According to optB86b-vdW, HfSe3 in P21/m has a total magnetic moment per formula unit of 0.00 μB. At the r2SCANh level, O'3-NaNiO2 in C2/m (remark: in its own antiferromagnetic order) shows a total magnetic moment per formula unit of 0.00 μB. At the r2SCAN+U level, BiMnO4 (bismuth manganese oxide) in I4_1/a, No. 88 shows a net magnetic moment of 0.00 μB per formula unit. According to DFT (r2SCAN), L12 Pt3Mn has a magnetic moment per formula unit of 4.61 μB. According to DFT (r2SCAN), KMg(SO4)2 in P-1 has a net magnetic moment of 1.00 μB/formula unit. According to DFT (r2SCAN), V3AlC2 (vanadium aluminum carbide) in P6_3/mmc, No. 194 has a total spin moment of 0.00 μB per formula unit. According to SOGGA, intermetallic Co4NiCu in P3m1, No. 156 (remark: another spin order may be lower) has a magnetic moment of 7.05 μB per formula unit. At the DFT (r2SCAN) level, intermetallic TiV4WAg2 in P4/nmm, No. 129 (remark: the magnetic order is undecided) shows a magnetic moment of 0.00 μB/formula unit. At the r2SCAN+rVV10 level, RuNbO5 (ruthenium niobium oxide) in Cc, No. 9 shows a net magnetic moment of 0.00 μB per formula unit. According to vdW-DF-cx, Ba2FeTaO6 (barium iron tantalum oxide) in P4/mmm, No. 123 (remark: not the ground state) has a magnetic moment per formula unit of 4.27 μB. At the r2SCAN+rVV10 level, K2GeAs2 in Ibam, No. 72 shows a total spin moment of 0.00 μB per formula unit. According to DFT-PBEsol, intermetallic WCo3AlCu in I4/mmm, No. 139 (remark: another spin order may be lower) has a M_tot of 0.72 μB per formula unit. At the LAK level, B20 CoSi (remark: in its own antiferromagnetic order) shows a magnetic moment per formula unit of 0.00 μB. According to DFT-PBEsol, intermetallic HfMn6Sn6 in P6/mmm, No. 191 (remark: other calculations of this phase find no net moment) has a magnetic moment of 12.74 μB/formula unit. At the LAK level, NaLi5P2 (sodium lithium phosphide) in P4/mmm, No. 123 shows a magnetic moment per formula unit of 0.00 μB. According to r2SCAN+rVV10, delafossite-type TaCuN2 has a net magnetic moment of 0.00 μB/formula unit.